Simulation summary

YCrO4 [I41/amd] | r²SCAN+D3 (remark: D3 may have made this false) | conventional cell volume 313.7 Å³ | number of formula units Z 4
ZrHf3C4 [Pm-3m] | PBEsol | conventional cell volume 98.70 Å³ | number of atoms in the cell 8
TcHgO4F [C2/m] | r²SCAN+rVV10 | conventional cell volume (Z = 4) 490.3 Å³
PtNiV [Imm2] | r²SCAN | conventional cell volume 76.92 Å³ | number of formula units Z 2 | volume per atom 12.82 Å³
TaW2TiC4 [P2/m] | BEEF-vdW | conventional cell volume (8 atoms) 84.60 Å³ | volume per atom 10.58 Å³
YPSe3 [Pna21] | r²SCAN+rVV10 | conventional cell volume (Z = 4) 499.6 Å³
NbHfC2 [P4/mmm] | PBEsol | conventional cell volume 46.33 Å³ | number of formula units Z 1
DyNi8Ge5 [Pmmn] | PBE | conventional cell volume (Z = 2) 390.6 Å³ | volume per atom 13.95 Å³
FeOsBi2I2 [P2/m] | PBEsol | conventional cell volume 142.6 Å³ | number of formula units Z 1
Zr3Zn [P4/mmm] | r²SCAN | conventional cell volume (4 atoms) 84.16 Å³
ZrAg2Cl6 [R-3] | rev-vdW-DF2 | conventional cell volume (hexagonal axes) 653.4 Å³ | number of formula units Z 3 | volume per atom 24.20 Å³
ZnCdMg2S4 [I-42m] | r²SCAN | conventional cell volume (16 atoms) 359.5 Å³
Y3LaSi6N8O6 [Cm] | PBEsol | conventional cell volume (48 atoms) 574.2 Å³
Ga2MgGeO6 [P21/c] | r²SCAN | conventional cell volume 426.4 Å³ | number of formula units Z 4
Ta2NbW [P4/mmm] | r²SCAN | conventional cell volume 69.44 Å³ | number of atoms in the cell 4
MgAu2Al [P63/mmc] | r²SCAN+SOC | conventional cell volume (Z = 2) 141.6 Å³